{"formula": "HfMn6Si6", "sg": "P6/mmm", "xc": "r2SCAN", "absolute value of the nuclear quadrupole coupling constant of manganese [MHz]": 49.5, "frequency of the uppermost Mn NQR line [MHz]": 14.5}